First-principles data

Calculations on ordered LaRuSi0.75Ge0.25 (space group I4mm) (P = 1.5 GPa) with PBEsol+DMFT yield a maximum long-time d-shell magnetic moment in the paramagnetic phase of 0.060 μB, a largest unscreened (instantaneous) d-shell local moment of 1.455 μB and a ratio of the quasiparticle effective mass to the band mass of 1.044. With r2SCAN+rVV10, we obtain for the (11-20) surface of BaNiGe2 (space group R-3m) (6.1 Å thick film) a surface energy per unit area of 0.87 J m-2. With r2SCAN+rVV10, we obtain for Rb3ThPu2Se6 (space group C2/m) a local magnetic moment on Th of 0.06 μB and a local magnetic moment on Pu of 5.14 μB. With DFT (r2SCAN), we obtain for Zr3MnRu4 (space group P4/mmm) an electronic DOS at the Fermi energy of 0.41 per eV per atom. Calculations on Ca8MgGa2 (space group Immm) with DFT (r2SCAN) yield a NN Ca–Ga separation of 3.22 Å, a dNN(Ca–Ca) of 3.23 Å and a NN Ca–Mg separation of 3.44 Å. With r2SCAN with HSE06 band edges, we obtain for Mg on Al's site in delafossite AgAlO2 (space group R-3m) (in equilibrium with the phases into which the crystal would decompose) a formation energy at the VBM for charge state 0 of 1.83 eV and a formation energy at the VBM for charge state -1 of 1.98 eV. Calculations on Co2(OH)3Br (cobalt hydroxybromide) (space group C2/m) with r2SCAN+U yield an rms displacement of Co along the a axis at 298 K of 0.095 Å, an rms displacement u_rms of Co along [010] at T = 298 K of 0.096 Å, a u_rms of Co along c at 298 K of 0.096 Å, an rms displacement of O along the a axis at 298 K of 0.104 Å, an rms displacement u_rms of O along [010] at T = 298 K of 0.098 Å and a u_rms of O along c at 298 K of 0.102 Å. With DFT (r2SCAN), we obtain for Zr2WV3 (space group R-3m) a mass density of 8.466 g/cm^3, a ⟨dNN⟩ of 2.716 Å, an a-axis length of 5.339 Å, a lattice parameter c of 12.38 Å and a ⟨d⟩ from the V site to its 6 NNs of 2.638 Å. With r2SCAN with spin–orbit coupling, we obtain for MnNbS4 (space group P2/m) a μ₀M_spin of 0.37 T. Calculations on La5Se5S (space group C2/m) with r2SCAN+rVV10 yield an unscreened Drude plasma frequency ħω_p of 3.42 eV, a smallest eigenvalue of the unscreened plasma frequency tensor of 2.74 eV, a first (lowest) plasmon energy of 1.58 eV, a spectral width of the transmission window above the plasmon of 0.26 eV, a percentage of solar radiation absorbed by an opaque slab of 64 % and a luminous transmittance of a 10 nm thick film of 79 %. Calculations on free holes in KSrNb2O6F (space group Immm) with r2SCAN with spin–orbit coupling yield a (S²σ/τ)_max at T = 300 K of 9.0 ×10¹⁰ W/(m K² s), a (S²σ/τ)_max at T = 600 K of 21 ×10¹⁰ W/(m K² s) and a (S²σ/τ)_max at T = 900 K of 32 ×10¹⁰ W/(m K² s). With r2SCAN+U, we obtain for alpha-cobalt metavanadate (space group C2/m) a min ω_opt(Γ) of 146 cm^-1. Calculations on Cmcm Pd3Te2(010) on Pm-3m Ca3PN(110) with r2SCAN+rVV10 yield a closest atomic contact across the interface of 2.07 Å and an interfacial dipole shift of 2.55 eV. With DFT (r2SCAN), we obtain for CaBi2F11 (space group Ibam) an electronic density of states N(EF) with SO coupling of 0.22 per eV per atom. With DFT (r2SCAN), we obtain for CsNaSi2O5 (space group Pna2_1) an avg. Bader vol. (Cs) of 35.7 Å³, an avg. Bader vol. (Na) of 9.0 Å³, an avg. Bader vol. (Si) of 2.8 Å³ and an avg. Bader vol. (O) of 18.2 Å³. With DFT (r2SCAN), we obtain for Na2PbSiSe4 (space group I-42m) a photon energy at which the absorption coefficient reaches 10 μm⁻¹ of 1.965 eV, an index of refraction n for 589 nm light of 3.447, an index of refraction n for 193 nm light of 1.586 and a 193 nm extinction coefficient of 1.168.